Calculated properties

CdBeSe2 in I-42d by r2SCAN => conduction-band effective mass 0.18 m₀